DFT results

low-temperature argyrodite AsILi$_{6}$S$_{5}$ | r2SCAN meta-GGA (remark: signs depend on the cell's orientation) | ionic contribution to the Pockels coefficient r$_{33}$ 1.49 pm/V | ionic contribution to the Pockels coefficient r$_{13}$ -1.16 pm/V | ionic contribution to the Pockels coefficient r$_{21}$ 1.00 pm/V | ionic contribution to the Pockels coefficient r$_{11}$ -1.13 pm/V | ionic contribution to the Pockels coefficient r$_{51}$ -0.52 pm/V | ionic contribution to the Pockels coefficient r$_{62}$ 0.35 pm/V
AsGeInS [#156] | r²SCAN and r²SCAN+rVV10 (remark: signs depend on the cell's orientation) | ionic contribution to the Pockels coefficient r$_{33}$ -2.02 pm/V | ionic contribution to the Pockels coefficient r$_{51}$ 0.02 pm/V | ionic contribution to the Pockels coefficient r$_{13}$ -0.39 pm/V | ionic contribution to the Pockels coefficient r$_{22}$ 0.33 pm/V